Computed values

At the r2SCAN level, cubic MnFeC6N6 (space group Fm-3m) shows a maximum local magnetic moment of 2.19 μ_B, a magnetization of 0.14 T and an energy gain of the FM state over the most stable alternative spin configuration of 13 meV per magnetic atom.
At the PET-OMAD-S (machine-learned potential) level, orthorhombic SnSi2CGe2 (space group Imm2) (+0.8% uniaxial strain along [010]) shows a mean atomic volume of 19.0 Å^3/atom.